Calculated properties

| formula | symmetry | theory | remark | result |
|---|---|---|---|---|
| tetragonal rutile vanadium(IV) oxide | - | PET-OMat-S (machine-learned potential) | doubtful: it relaxed to a cell whose proportions differ from the given one's by over 8% | conventional cell volume (6 atoms) 61.83 Å³ |
| Ca2AsI | R-3m | DFT (PBEsol) | - | conventional cell volume (hexagonal axes, Z = 3) 358.7 Å³; volume per atom 29.89 Å³ |
| orthorhombic Ti$_{3}$MoGa$_{2}$ | Cmmm, no. 65 | r2SCAN meta-GGA | - | conventional cell volume (12 atoms) 187.1 Å³ |
| rhombohedral ZnRhF$_{6}$ | R$\bar{3}$, no. 148 | CHGNet 0.3.0 (machine-learned potential) | - | conventional cell volume (hexagonal axes) 312.8 Å³; number of formula units Z 3 |
| trigonal SnWMoSe$_{6}$ | P3m1, no. 156 | rev-vdW-DF2 | - | conventional cell volume 200.2 Å³; number of formula units Z 1 |
| cubic Ra$_{2}$MgTeO$_{6}$ | Fm$\bar{3}$m, no. 225 | r2SCAN meta-GGA | - | conventional cell volume 567.2 Å³; number of formula units Z 4 |
| tetragonal Ca$_{2}$MgNP | P4/mmm, no. 123 | SCAN+rVV10 | - | conventional cell volume 92.77 Å³; number of atoms in the cell 5 |
| trigonal MgCdSe$_{2}$ | P3m1, no. 156 | DFT (PBEsol) | - | conventional cell volume 326.4 Å³; number of formula units Z 3; volume per atom 27.20 Å³ |
| orthorhombic PAsO$_{4}$ | Pnma, no. 62 | PET-MAD-S 1.6+D3(BJ) (machine-learned potential) | - | conventional cell volume 298.7 Å³; number of formula units Z 4; volume per atom 12.45 Å³ |
| Ti3N2O3 | Cmcm | MACE-MPA-0 (machine-learned potential) | - | conventional cell volume (Z = 4) 376.3 Å³ |
| tetragonal TiSnO$_{4}$ | I$\bar{4}$m2, no. 119 | r2SCAN meta-GGA | - | conventional cell volume (Z = 2) 151.4 Å³ |
| rhombohedral SrSbO$_{3}$ | R$\bar{3}$, no. 148 | SevenNet-l3i5 (machine-learned potential) | - | conventional cell volume (hexagonal axes, 30 atoms) 443.8 Å³ |
| cubic Pd$_{7}$Ge | Fm$\bar{3}$m, no. 225 | PET-OMat-S (machine-learned potential) | - | conventional cell volume 487.6 Å³; number of atoms in the cell 32 |
| tetragonal K$_{2}$SnH$_{5}$F | I4mm, no. 107 | DFT (PBEsol) | - | conventional cell volume (18 atoms) 272.6 Å³ |
| orthorhombic Co$_{2}$HfWO$_{8}$ | Amm2, no. 38 | PET-OMat-S (machine-learned potential) | not the ground state | conventional cell volume (Z = 2) 326.9 Å³ |
| monoclinic CaPd$_{3}$In$_{6}$ | P2$_{1}$/m, no. 11 | r2SCAN meta-GGA | - | conventional cell volume (Z = 2) 436.6 Å³ |